With PBEsol+DMFT, we obtain for CoNiCuAl2 [P3m1] an electronic heat capacity coefficient γ of 9.395 mJ/(mol K²).
Calculations on C54 titanium digermanide (TiGe2) [Fddd, orthorhombic] (+1% equibiaxial strain in (001)) with PBEsol+DMFT yield an electronic heat capacity coefficient γ of 2.775 mJ/(mol K²).
Calculations on Cu2AsTe [P-6m2, hexagonal] (lattice parameters set to Pd2AsTe values) with PBEsol+DMFT yield an electronic heat capacity coefficient γ of 5.112 mJ/(mol K²).
Calculations on a thin (100)-oriented layer of SnPd2Ti (~8 Å thick ({110} of the parent tetragonal lattice), outermost Pd replaced by Pt) with PBEsol+DMFT yield an electronic heat capacity coefficient γ of 11.396 mJ/(mol K²).
Calculations on Ni3Pd3Co [R3m, rhombohedral] with PBEsol+DMFT yield an electronic heat capacity coefficient γ of 114.24 mJ/(mol K²).
With PBEsol+DMFT, we obtain for Cr5Te4 [I4/m, tetragonal] an electronic heat capacity coefficient γ of 19.854 mJ/(mol K²).
With PBEsol+DMFT, we obtain for Ni5GaP [P4/mmm] (-1.6% biaxial strain in the (100) plane) an electronic heat capacity coefficient γ of 3.325 mJ/(mol K²).
Calculations on Ru2SrO6 [P-31m, trigonal] with PBEsol+DMFT yield an electronic heat capacity coefficient γ of 9.783 mJ/(mol K²).
With PBEsol+DMFT, we obtain for GaCo2Ta [I4/mmm, tetragonal] an electronic heat capacity coefficient γ of 21.064 mJ/(mol K²).
With PBEsol+DMFT, we obtain for FeNi2Te4 [C2/m] (+3% biaxial strain in the (001) plane, other dimensions held) an electronic heat capacity coefficient γ of 41.041 mJ/(mol K²).
With PBEsol+DMFT, we obtain for Ni4PdPt [F-43m, cubic] (lattice parameters set to MnPdNi4 values) an electronic heat capacity coefficient γ of 126.36 mJ/(mol K²).
Calculations on IrPd7 [Fm-3m, cubic] with PBEsol+DMFT yield an electronic heat capacity coefficient γ of 20.144 mJ/(mol K²).